Calculated properties

| compound | symmetry | method | result |
|---|---|---|---|
| ClInS$_4$Sb$_2$ | C2/m | r2SCAN+D3 | cell volume V (Z = 4) 777.6 Å³ |
| rock-salt caesium fluoride | Fm$\bar{3}$m | DFT (r2SCAN) | unit cell volume (Z = 4) 217.5 Å³ |